DFT results

Q: What does PBE+D3(BJ) give for ordered SnS<sub>1.5</sub>Te<sub>0.25</sub>Se<sub>0.25</sub> in Pm, no. 6?
A: The unit cell volume (12 atoms) is 291.7 Å³ and the volume per atom is 24.31 Å³.

Q: What does DFT-PBEsol give for NaYSeTe in I2<sub>1</sub>2<sub>1</sub>2<sub>1</sub>, no. 24 (remark: doubtful: it relaxed to a cell whose proportions differ from the given one's by over 8%)?
A: The volume of the conventional unit cell is 501.5 Å³, the number of formula units Z is 4 and the volume per atom is 31.35 Å³.

Task: estimate the GFN1-xTB (tight binding) result for 2H-SiC in P63mc.
Answer: unit-cell volume 45.27 Å³ and number of formula units Z 2

Q: What does TM give for TiMnRhSn in F-43m, no. 216?
A: The unit-cell volume is 234.1 Å³ and the number of atoms in the cell is 16.

Task: estimate the DFT (LDA) result for TlInClBr in P4mm, no. 99.
Answer: unit cell volume (Z = 1) 107.5 Å³ and volume per atom 26.88 Å³

Task: estimate the DFT-PBEsol result for Nb<sub>2</sub>MoRu<sub>4</sub>Ir in P4/mmm, no. 123.
Answer: unit-cell volume (Z = 1) 117.0 Å³ and volume per atom 14.63 Å³

Q: What does DFT-r2SCAN give for TiCu3 in P63/mmc?
A: The unit cell volume is 102.3 Å³, the number of formula units Z is 2 and the volume per atom is 12.79 Å³.

Task: estimate the DFT-r2SCAN result for NdRhSi<sub>3</sub> in I4mm, no. 107.
Answer: unit cell volume 175.3 Å³ and number of atoms in the cell 10

Q: What does DFT-PBEsol give for Mn3SiTe4 in I-42m (remark: not the ground state)?
A: The cell volume (16 atoms) is 458.0 Å³ and the volume per atom is 28.63 Å³.

Q: What does DFT-r2SCAN give for Cd<sub>3</sub>IrO<sub>6</sub> in R-3, no. 148?
A: The unit cell volume (hexagonal axes, Z = 6) is 801.0 Å³.

Q: What does DFT-PBEsol give for SnCdSSe in Pmmn, no. 59?
A: The unit cell volume (Z = 2) is 184.0 Å³.

Task: estimate the MACE-MPA-0 (machine-learned potential) result for hexagonal InGaO<sub>3</sub>.
Answer: unit-cell volume 120.1 Å³ and number of formula units Z 2